Computed values

hexagonal close-packed Ag by PET-MAD-S 1.6 (machine-learned potential) => unit cell volume (2 atoms) 34.94 Å³
trigonal GeSb₄STe₆ (space group #164) by LDA => unit cell volume 350.3 Å³, number of atoms in the cell 12
monoclinic Ga₄Al₄As₆BiSb (space group #6) by r2SCAN => unit-cell volume 395.3 Å³, number of formula units Z 1
cubic CdAgZn₂ (space group #225) by MACE-MPA-0 (machine-learned potential) => unit-cell volume (16 atoms) 274.9 Å³
W3BC2 (space group P-6m2) by r2SCAN => unit cell volume (Z = 1) 64.38 Å³, volume per atom 10.73 Å³
monoclinic Pd₆PbSb (space group #8) by MACE-MPA-0 (machine-learned potential) => unit-cell volume (48 atoms) 826.8 Å³, volume per atom 17.23 Å³
Ti3Mo2Si3C8 (space group P3m1) by PET-OMAD-S (machine-learned potential) => unit cell volume 189.9 Å³, number of atoms in the cell 16
tetragonal BeHg₄Se₅ (space group #82) by PET-OMAD-S+D3(BJ) (machine-learned potential) => cell volume (20 atoms) 497.8 Å³, volume per atom 24.89 Å³
tetragonal Ca₃MgTe₄ (space group #139) by r2SCAN+rVV10 => cell volume V (32 atoms) 979.5 Å³
hexagonal BaPt₃Ag₂ (space group #191) by MACE-MPA-0 (machine-learned potential) => volume of the conventional unit cell (Z = 1) 124.6 Å³
monoclinic Pb₄Cd₃S₃Se₄ (space group #8) by PBEsol => unit cell volume 693.0 Å³, number of atoms in the cell 28
orthorhombic Li₃VO₄ (space group #62) by PBEsol => cell volume (Z = 4) 344.6 Å³, volume per atom 10.77 Å³
ThCuAsO (space group P4/nmm) by r2SCAN => volume of the unit cell (Z = 2) 132.9 Å³
cubic PtGe (space group #198) by r2SCAN => volume of the unit cell (8 atoms) 131.9 Å³, volume per atom 16.48 Å³
orthorhombic Pd₂Te₃ (space group #63) by r2SCAN+rVV10 => unit-cell volume (Z = 4) 559.6 Å³
cubic GeMo₄S₈ (space group #216) by r2SCAN+rVV10 => unit-cell volume 923.5 Å³, number of atoms in the cell 52